Crystal & Space group & System & Method & Remark & Result \\
\hline
BaSc2Si3O10 & P21/m & Si on Sc's site & HSE06 hybrid DFT & - & transition level (+1/-1) above E$_v$ 4.68 eV; transition level (+1/-1) below E$_c$ 2.16 eV \\
indium monophosphide & - & Cu interstitial defect (Cu$_\text{i}$) & r²SCAN+rVV10 with HSE06 band edges & - & donor level (+1/0) above E$_v$ 1.41 eV; donor level (+1/0) below E$_c$ 0.01 eV \\
YBiSe$_3$ & P2$_1$/m, No. 11 & vacancy on the Se sublattice (V$_\text{Se}$), site 2e at 0.75 0.25 -0.02 & HSE06 hybrid DFT & further charges may be stable & transition level (+2/0) above E$_v$ 0.82 eV; transition level (+2/0) below E$_c$ 1.10 eV; transition level (0/-2) above E$_v$ 1.36 eV; transition level (0/-2) below E$_c$ 0.56 eV \\
Ca$_4$Si$_2$O$_7$F$_2$ & P2$_1$/c, No. 14 & F on the O site (F$_\text{O}$), site 4e at 0.3 0.54 0.84 & r²SCAN with HSE06 band edges & - & transition level (+1/-1) above E$_v$ 5.02 eV; transition level (+1/-1) below E$_c$ 1.43 eV \\
Zr$_2$Pt$_2$GaBi & I$\bar{4}$2d, No. 122 & vacancy on the Zr sublattice (V$_\text{Zr}$) & r²SCAN with HSE06 band edges & - & triple acceptor level (-2/-3) above E$_v$ 0.48 eV; triple acceptor level (-2/-3) below E$_c$ 0.77 eV; transition level (-3/-4) above E$_v$ 0.86 eV; transition level (-3/-4) below E$_c$ 0.39 eV \\
Ag$_3$Sn$_2$Ge$_3$P$_6$ & I$\bar{4}$3m, No. 217 & H interstitial defect (H$_\text{i}$) & r²SCAN with HSE06 band edges & - & transition level (+1/-1) above E$_v$ 0.30 eV; transition level (+1/-1) below E$_c$ 0.20 eV \\
Cd$_5$SeS$_4$ & R3m, No. 160 & vacancy on the Se sublattice (V$_\text{Se}$) & DD-RSH-CAM & further charges may be stable & transition level (+2/0) above E$_v$ 1.22 eV; transition level (+2/0) below E$_c$ 1.00 eV \\
Cd$_3$Se$_2$S & Cc, No. 9 & vacancy on the Se sublattice (V$_\text{Se}$), site 4a at 0.38 0.08 0.13 & r²SCAN+rVV10 with HSE06 band edges & - & transition level (+2/0) above E$_v$ 0.99 eV; transition level (+2/0) below E$_c$ 0.70 eV \\
CdZnSe$_2$ & Pmn2$_1$, No. 31 & vacancy on the Se sublattice (V$_\text{Se}$), site 2a at 0 0.1 0.61 & DD-RSH-CAM & - & transition level (+2/0) above E$_v$ 1.01 eV; transition level (+2/0) below E$_c$ 1.39 eV \\
spinel Y$_2$ZnSe$_4$ & - & Se-site N (N$_\text{Se}$) & HSE06 hybrid DFT & - & transition level (+1/-1) above E$_v$ 0.36 eV; transition level (+1/-1) below E$_c$ 0.70 eV \\
rutile tin(IV) oxide & P4$_2$/mnm, No. 136 & Sn-site Sb adjacent to a vacancy on the O sublattice (Sb$_\text{Sn}$–V$_\text{O}$) & PBE0 & - & transition level (+3/+1) above E$_v$ 2.00 eV \\
hafnium zirconate & Pc, No. 7 & Hf-site Y adjacent to Zr-site Y (Y$_\text{Hf}$–Y$_\text{Zr}$), an ordered alloy & PBE0 & - & transition level (0/-2) above E$_v$ 1.30 eV \\
rhombohedral AgBiSe2 & R-3m & Se vacancy & r²SCAN with HSE06 band edges & further charges may be stable & transition level (+2/0) above E$_v$ 0.30 eV; transition level (+2/0) below E$_c$ 0.42 eV \\
Zn$_3$BeTe$_4$ & I$\bar{4}$2m, No. 121 & vacancy on the Te sublattice (V$_\text{Te}$) & DD-RSH-CAM & further charges may be stable & transition level (+2/0) above E$_v$ 0.99 eV; transition level (+2/0) below E$_c$ 2.16 eV; transition level (0/-2) above E$_v$ 1.96 eV; transition level (0/-2) below E$_c$ 1.19 eV \\
MgZn$_3$S$_4$ & P$\bar{4}$3m, No. 215 & S-site N (N$_\text{S}$) & r²SCAN with HSE06 band edges & - & acceptor level (0/-1) above E$_v$ 0.79 eV; acceptor level (0/-1) below E$_c$ 2.78 eV \\
Cu(C$_4$H$_4$N$_2$)(SCN) & P2$_1$, No. 4 & N-site Si (Si$_\text{N}$), site 2a at 0.23 0.88 0.29 & HSE06 hybrid DFT & - & donor level (+1/0) above E$_v$ 0.24 eV; donor level (+1/0) below E$_c$ 2.27 eV; acceptor level (0/-1) above E$_v$ 0.78 eV; acceptor level (0/-1) below E$_c$ 1.72 eV \\
magnesium tin nitride & I$\bar{4}$2d, No. 122 & N-site C (C$_\text{N}$) & HSE06 hybrid DFT & - & donor level (+1/0) above E$_v$ 0.44 eV; donor level (+1/0) below E$_c$ 1.74 eV; acceptor level (0/-1) above E$_v$ 1.70 eV; acceptor level (0/-1) below E$_c$ 0.48 eV \\
bulk Janus 2H-molybdenum sulfoselenide & - & vacancy on the S sublattice (V$_\text{S}$) & DD-RSH-CAM & - & acceptor level (0/-1) above E$_v$ 0.91 eV; acceptor level (0/-1) below E$_c$ 0.43 eV \\
Cd$_2$BeO$_3$ & Cmc2$_1$, No. 36 & O-site Cl (Cl$_\text{O}$), site 8b at 0.14 0.19 0.55 & r²SCAN with HSE06 band edges & further charges may be stable & donor level (+1/0) above E$_v$ 2.12 eV; donor level (+1/0) below E$_c$ 0.03 eV \\
BaPdTeO6 & P312 & N on O's site & r²SCAN with HSE06 band edges & - & acceptor level (0/-1) above E$_v$ 2.56 eV; acceptor level (0/-1) below E$_c$ 0.76 eV \\
Li$_5$TaO$_5$ & C2/m, No. 12 & O-site C (C$_\text{O}$), site 2d at 0 0.5 0.5 & HSE06 hybrid DFT & further charges may be stable & double acceptor level (-1/-2) above E$_v$ 3.13 eV; double acceptor level (-1/-2) below E$_c$ 2.23 eV \\
In2AlSb3 & I-4m2 & C on Sb's site, site 4f at 0 0.5 0.58 & HSE06 hybrid DFT & - & acceptor level (0/-1) above E$_v$ 0.02 eV; acceptor level (0/-1) below E$_c$ 0.91 eV \\
Ag$_2$InGaO$_4$ & P$\bar{3}$m1, No. 164 & In on the Ag site (In$_\text{Ag}$) & r²SCAN with HSE06 band edges & further charges may be stable & double donor level (+2/+1) above E$_v$ 0.90 eV; double donor level (+2/+1) below E$_c$ 0.85 eV; donor level (+1/0) above E$_v$ 1.25 eV; donor level (+1/0) below E$_c$ 0.50 eV \\
Ag2Zr(SeO3)2F2 & #64 & substitutional Tm on the Ag site, 8d: 0.22, 0, 0 & HSE06 hybrid DFT & further charges may be stable; 4f levels left out & transition level (+2/0) above E$_v$ 2.37 eV; transition level (+2/0) below E$_c$ 1.38 eV \\